First-principles data

## europium orthosilicate (Eu2SiO4) (C2/m, no. 12)
DFT (PBE) results
volume of the unit cell (Z = 4): 397.9 Å³
volume per atom: 14.21 Å³

## Ba2AlNbSe6 (P4/mmm)
DFT (PBE) results
volume of the unit cell (Z = 1): 268.2 Å³

## RbCo2F6 (Imma, no. 74)
r2SCAN+U results
volume of the unit cell (36 atoms): 541.4 Å³

## half-Heusler NiMnSb (F-43m)
SevenNet-0 (machine-learned potential) results
volume of the unit cell: 207.7 Å³
number of atoms in the cell: 12
volume per atom: 17.31 Å³

## Rb2ZrBr4Cl2 (I4/mmm)
r2SCAN+rVV10 results
volume of the unit cell (Z = 2): 567.5 Å³

## Ti2Mo3 (R-3m)
DFT-LDA results
volume of the unit cell (hexagonal axes): 224.4 Å³
number of formula units Z: 3

## Sr2ZrHfO6 (Cm, no. 8)
SevenNet-l3i5 (machine-learned potential) results
remark: doubtful
volume of the unit cell: 290.9 Å³
number of formula units Z: 2

## Pd2Cu10AgAu11 (P-4m2)
r2SCAN meta-GGA results
volume of the unit cell (Z = 1): 354.5 Å³

## TlPbGeCl5 (C2/c, no. 15)
r2SCAN+rVV10 results
volume of the unit cell: 993.3 Å³
number of atoms in the cell: 32

## Pd2Al3Sn (Pn-3m, no. 224)
r2SCAN meta-GGA results
volume of the unit cell: 220.5 Å³
number of atoms in the cell: 12
volume per atom: 18.37 Å³

## Pd4In3Sn2Sb (P3m1, no. 156)
DFT (PBEsol) results
volume of the unit cell (Z = 1): 209.0 Å³

## Ti2Sn (P63/mmc)
DFT (PBEsol) results
volume of the unit cell: 106.1 Å³
number of formula units Z: 2
volume per atom: 17.68 Å³

## Na2H11PO8 (Pmn21, no. 31)
rVV10 results
volume of the unit cell: 419.4 Å³
number of atoms in the cell: 44

## MgTeO4 (Pnc2)
r2SCAN meta-GGA results
volume of the unit cell (Z = 2): 131.5 Å³
volume per atom: 10.96 Å³

## Sc6AsP4Bi (C2/m, no. 12)
MACE-MPA-0 (machine-learned potential) results
volume of the unit cell (24 atoms): 490.1 Å³
volume per atom: 20.42 Å³

## TiNi2Al (P4/mmm)
HSE06 hybrid DFT results
volume of the unit cell: 50.96 Å³
number of atoms in the cell: 4

## Ba2OsN4 (P21/m, no. 11)
r2SCAN meta-GGA results
volume of the unit cell (14 atoms): 279.2 Å³

## PdPtSeTe (Pmm2, no. 25)
SevenNet-0 (machine-learned potential) results
volume of the unit cell: 97.78 Å³
number of atoms in the cell: 4

## Cd3Hg2Zn2Se7 (R3m, no. 160)
PET-OMat-S (machine-learned potential) results
volume of the unit cell (hexagonal axes): 1190 Å³
number of atoms in the cell: 42
volume per atom: 28.33 Å³

## EuNi2P2 (I4/mmm, no. 139)
DFT (PBE) results
volume of the unit cell: 148.0 Å³
number of atoms in the cell: 10
volume per atom: 14.80 Å³

## KMgAs (P4/nmm, no. 129)
r2SCAN+rVV10 results
volume of the unit cell: 158.1 Å³
number of formula units Z: 2

## CsErW2O8 (C2/c)
r2SCAN meta-GGA results
volume of the unit cell: 650.9 Å³
number of atoms in the cell: 48
volume per atom: 13.56 Å³

## Au2InAlTe4 (I-4, no. 82)
r2SCAN meta-GGA results
volume of the unit cell: 506.2 Å³
number of formula units Z: 2

## Cs2Sn2O3 (R-3m)
DFT-LDA results
volume of the unit cell (hexagonal axes): 505.4 Å³
number of atoms in the cell: 21

## Mg5PtAu4 (P4/mmm, no. 123)
r2SCAN meta-GGA results
volume of the unit cell (10 atoms): 170.8 Å³
volume per atom: 17.08 Å³

## NbAsSeS (R-3m)
r2SCAN meta-GGA results
volume of the unit cell (hexagonal axes): 561.4 Å³
number of formula units Z: 6

## HfAu4Zn (P-1, no. 2)
PET-OMat-S (machine-learned potential) results
volume of the unit cell (6 atoms): 107.2 Å³

## ordered Ba0.5Sr0.5Zr0.5Ti0.5O3 (Pmmm, no. 47)
PET-OMat-S (machine-learned potential) results
volume of the unit cell: 137.7 Å³
number of atoms in the cell: 10

## Mg2AgZn (Fm-3m, no. 225)
r2SCAN meta-GGA results
volume of the unit cell (Z = 4): 283.1 Å³

## lonsdaleite silicon
EDIP (force field) results
volume of the unit cell (4 atoms): 80.07 Å³

## SrAl2Te4 (P4/nbm, no. 125)
MACE-MPA-0+D3(BJ) (machine-learned potential) results
volume of the unit cell (Z = 2): 450.7 Å³

## Be4SO3 (Imma, no. 74)
SevenNet-0 (machine-learned potential) results
volume of the unit cell (Z = 4): 282.1 Å³